Computed values

DFT-LDA predicts that Eu9MgB20O41S2 (space group P63/m) has a volume of the unit cell (146 atoms) of 1419 Å³ and a volume per atom of 9.720 Å³.
r2SCAN meta-GGA gives AuGaMn2 (space group I4/mmm) a volume of the unit cell of 126.1 Å³ and a number of formula units Z of 2.
r2SCAN meta-GGA predicts that AsBeRb (space group P-6m2) has a volume of the unit cell of 73.31 Å³ and a number of atoms in the cell of 3.
r2SCAN meta-GGA predicts that AsCuLaP (space group Imm2) has a volume of the unit cell of 163.4 Å³ and a number of formula units Z of 2.
r2SCAN meta-GGA gives In3NbRh4 (space group I4/mmm) a volume of the unit cell (Z = 2) of 261.3 Å³.
r2SCAN meta-GGA predicts that CuMo2O8Tm (space group I-4) has a volume of the unit cell of 280.1 Å³ and a number of formula units Z of 2.
SevenNet-0 (machine-learned potential) gives CaMgN4Si2 (space group I-4) a volume of the unit cell (Z = 2) of 185.5 Å³ and a volume per atom of 11.60 Å³.
DFT (PBEsol) gives Cs2K3NaRb2S4 (space group Fmm2) a volume of the unit cell of 1566 Å³ and a number of formula units Z of 4.
vdW-DF-cx predicts that titanium orthosilicate (space group Cmmm) has a volume of the unit cell of 110.7 Å³ and a number of formula units Z of 2.
r2SCAN meta-GGA gives B16Hf6Ti7 (space group Imm2) a volume of the unit cell of 631.0 Å³ and a number of formula units Z of 2.
r2SCAN meta-GGA gives CTeZr2 (space group P63/mmc) a volume of the unit cell of 145.9 Å³ and a number of atoms in the cell of 8.
DFT (PBEsol) gives AgCuGa (space group I4mm) a volume of the unit cell of 86.27 Å³, a number of atoms in the cell of 6 and a volume per atom of 14.38 Å³.
DFT (PBEsol) predicts that ordered Ba0.5Sr0.5Sn2 (space group P2/m) has a volume of the unit cell of 198.9 Å³ and a number of atoms in the cell of 6.
r2SCAN meta-GGA gives H8Mg2Y5 (space group I4/mmm) a volume of the unit cell of 440.1 Å³, a number of atoms in the cell of 30 and a volume per atom of 14.67 Å³.
HSEsol predicts that CuKSe (space group P63/mmc) has a volume of the unit cell (Z = 2) of 141.5 Å³.
r2SCAN meta-GGA predicts that In3GaP4 (space group R-3m) has a volume of the unit cell (hexagonal axes) of 473.7 Å³ and a number of atoms in the cell of 24.
SevenNet-l3i5 (machine-learned potential) gives PbS2Sn (space group P4/mmm) a volume of the unit cell of 103.9 Å³, a number of formula units Z of 1 and a volume per atom of 25.98 Å³.
DFT (PBE) gives BaPbPt (space group P-6m2) a volume of the unit cell of 93.76 Å³, a number of formula units Z of 1 and a volume per atom of 31.25 Å³.
r2SCAN meta-GGA gives GeHfO3 (space group Pm-3m) a volume of the unit cell of 67.87 Å³, a number of atoms in the cell of 5 and a volume per atom of 13.57 Å³.
SevenNet-l3i5 (machine-learned potential) gives Cu2O6RbSc3 (space group C2/m) a volume of the unit cell (Z = 2) of 345.9 Å³.
r2SCAN meta-GGA predicts that AsB2TcTi4 (space group I4/mcm) has a volume of the unit cell of 414.4 Å³ and a number of atoms in the cell of 32.
revPBE predicts that hafnium dioxide (space group P3121) has a volume of the unit cell (Z = 3) of 223.9 Å³.
r2SCAN meta-GGA predicts that Au4GaSr2Zn2 (space group I4/mmm) has a volume of the unit cell (Z = 2) of 397.3 Å³.
DFT (PBEsol) gives CoCu (space group P3m1) a volume of the unit cell (4 atoms) of 43.41 Å³.